First-principles data

marcasite OsN2 / GGA-PBE / net magnetization 0.00 μB/atom
La2CI2 [R-3m, No. 166] / r²SCAN+rVV10 / calculated density 5.73 g cm⁻³ / decomposition energy ΔEd (compound minus competing phases) 168 meV atom⁻¹ / E_coh 4.91 eV/atom